Calculations on LuPd3 (Pm-3m) with LDA yield a unit cell volume of 62.76 Å³ and a number of formula units Z of 1. Calculations on CeGd2As3 (P-3m1) with r2SCAN yield a conventional cell volume of 157.8 Å³ and a number of formula units Z of 1. Calculations on cubic diamond (carbon) with rSCAN yield a unit-cell volume of 44.95 Å³ and a number of atoms in the cell of 8. With r2SCAN, we obtain for MgSnBi2 (Pmmn) a unit cell volume of 232.6 Å³, a number of formula units Z of 2 and a volume per atom of 29.07 Å³. With PET-OMAD-S (machine-learned potential), we obtain for WC-type niobium mononitride a cell volume V (Z = 1) of 21.33 Å³. Calculations on W3TiN4 (Pm) with r2SCAN+SOC yield a unit-cell volume of 91.60 Å³ and a number of atoms in the cell of 8. Calculations on Ca2Ir2Al (Immm) with PET-OMAD-S (machine-learned potential) yield a conventional cell volume of 199.6 Å³ and a number of formula units Z of 2. Calculations on RhCu4Zn5 (P4/mmm) with r2SCAN yield a cell volume of 126.3 Å³ and a number of formula units Z of 1. Calculations on Zr5Sn3 (P63/mcm) with MACE-MPA-0 (a learned potential that was trained on PBE), at its own relaxed structure and not DFT's yield a unit cell volume (16 atoms) of 369.8 Å³. Calculations on CeCu2Ge2 (I4/mmm) with PBEsol yield a unit cell volume (Z = 2) of 168.4 Å³ and a volume per atom of 16.84 Å³. Calculations on Pb3ZrO5 (Pmma) with r2SCAN+rVV10 yield a unit cell volume (18 atoms) of 308.5 Å³ and a volume per atom of 17.14 Å³. Calculations on 2H-gallium(III) phosphide with GFN1-xTB (tight binding) yield a volume of the conventional unit cell (Z = 2) of 90.15 Å³. With PBEsol, we obtain for Mg2BiTaN4 (I-4m2) a unit cell volume of 192.1 Å³ and a number of formula units Z of 2. Calculations on (NO2)8PaSb7F48 (Immm) with optB86b-vdW yield a cell volume V of 2235 Å³ and a number of formula units Z of 2. With LDA, we obtain for lithium barium fluoride (Pm-3m) a unit cell volume of 59.30 Å³ and a number of formula units Z of 1. Calculations on AuSbF8 (P-1) with r2SCAN+rVV10 yield a volume of the conventional unit cell (Z = 2) of 283.2 Å³. With r2SCAN+rVV10, we obtain for K2AgRhCl6 (P-3m1) a conventional cell volume of 262.4 Å³ and a number of formula units Z of 1. With r2SCAN, we obtain for TiO(SO4)·H2O (P212121) a volume of the unit cell of 433.6 Å³ and a number of formula units Z of 4. With PET-OMAD-S (machine-learned potential), we obtain for half-Heusler MgPdSb a cell volume (Z = 4) of 246.1 Å³ and a volume per atom of 20.51 Å³. With r2SCAN, we obtain for Ti5Pb3 (Cmcm) a unit cell volume of 640.6 Å³, a number of formula units Z of 4 and a volume per atom of 20.02 Å³. Calculations on Mg3PdAu2 (P4/mmm) with r2SCAN yield a cell volume of 101.4 Å³ and a number of formula units Z of 1. With r2SCAN, we obtain for Ti2FeRu2Rh3B2 (Pbam) a cell volume V (20 atoms) of 249.4 Å³ and a volume per atom of 12.47 Å³. Calculations on Mg2AgF5 (Cmcm) with HISS+SOC yield a volume of the conventional unit cell (32 atoms) of 401.6 Å³. With PBEsol, we obtain for Ga4S4SeTe (C2/m) a cell volume of 383.2 Å³ and a number of atoms in the cell of 20. With PBEsol, we obtain for La4C4S3O (Cm) a unit-cell volume (Z = 2) of 500.7 Å³. Calculations on NbPt2Pd6 (C2/m) with r2SCAN+D3(BJ) yield a cell volume V of 268.4 Å³ and a number of formula units Z of 2. With PBEsol, we obtain for Zr10MoW (P-1) a unit cell volume of 250.6 Å³, a number of formula units Z of 1 and a volume per atom of 20.88 Å³. With r2SCAN+U, we obtain for CuPt2VO7 (P-1) a unit-cell volume of 234.5 Å³ and a number of atoms in the cell of 22. With LDA, we obtain for 4H-germanium a unit-cell volume (8 atoms) of 174.5 Å³. With r2SCAN, we obtain for BaAg6As2 (P4/mmm) a unit cell volume (9 atoms) of 189.5 Å³. With LDA, we obtain for MnCd (Pm-3m) a unit cell volume (Z = 1) of 30.91 Å³. Calculations on AsVO4 (I41/amd) with LDA yield a volume of the unit cell (Z = 4) of 275.5 Å³ and a volume per atom of 11.48 Å³.